With GFN1-xTB (tight binding), we obtain for SnGe5Si2 (Pmm2, No. 25) an average DOS within approximately ±0.2 eV of the Fermi level of 0.030 states/eV per atom.

Calculations on Ag3Co3Al intermetallic (R3m, No. 160) (spin-polarized, FM) with DFT (PBEsol) yield an average DOS within approximately ±0.2 eV of the Fermi level of 1.002 states/eV per atom, an electron spin polarization in an energy window around EF of -55.90 % and a largest local magnetic moment (spin contribution) of 1.753 μ_B.

Calculations on La3Al2 (Immm) with DFT (PBEsol) yield an average DOS within approximately ±0.2 eV of the Fermi level of 0.847 states/eV per atom, a Voigt–Reuss–Hill shear modulus of 26.44 GPa, a Young's modulus (Voigt–Reuss–Hill average) of 67.36 GPa, an intraband plasma frequency ωp (isotropic average) of 2.951 eV, a product of resistivity and electron mean free path, averaged over directions of 21.93 10⁻¹⁶ Ω m² and a Poisson's ratio (Voigt–Reuss–Hill average) of 0.274.

Calculations on a BaMoSbO6(11-20) slab (P312, No. 149) (5.4 Å thin film) with r2SCAN+D3(BJ)-ATM (remark: doubtful) yield an average DOS within approximately ±0.2 eV of the Fermi level of 0.078 states/eV per atom.